Task: estimate the r2SCAN+rVV10 result for marcasite-type NiSb<sub>2</sub>(101) deposited on marcasite-type CuSe<sub>2</sub>(101).
Answer: work of separation (WoS) 1.12 J/m2, shortest interatomic distance across the interface 2.46 Å and work function of NiSb<sub>2</sub> minus that of CuSe<sub>2</sub> -0.48 eV

Task: estimate the r2SCAN+rVV10 and r2SCAN result for HgCsBr<sub>3</sub> [#152] (remark: signs depend on the cell's orientation).
Answer: piezoelectric matrix element d<sub>11</sub> (strain-charge form) -8.9 pC/N and piezoelectric matrix element d<sub>14</sub> (strain-charge form) 10.2 pC/N